Computed values

## Ag$_{4}$CoFePd$_{6}$ (I4/mmm)
LDA results
remark: not the ground state; doubtful: it includes the strain energy of another functional's geometry
enthalpy of mixing ΔH$_{mix}$ from the P4/mmm end members Pd$_{3}$FeAg$_{2}$ and Pd$_{3}$CoAg$_{2}$: -13.92 meV atom⁻¹